- Ta2V3Co (space group R-3m, rhombohedral), Va(V)[0] center, 24-site supercell, all Δμ = 0 relative to the elemental phases: r2SCAN meta-GGA E_f 2.7 eV
- BaSe2Mo2O11 (space group Cmc2_1, orthorhombic), +0.75% biaxial strain parallel to (010): DFT (PBEsol) E_strained − E_unstrained 0.437 meV atom⁻¹, mean in-plane normal stress in the tension-positive convention 0.766 GPa
- ordered Mg0.5Zn0.5GeO2 (space group Pmm2, orthorhombic): rev-vdW-DF2 formation energy per atom -1.5 eV per atom
- delta-Pu (space group Fm-3m, cubic): r2SCAN meta-GGA real part of the relative permittivity at 633 nm -15, ε2 at 633 nm 38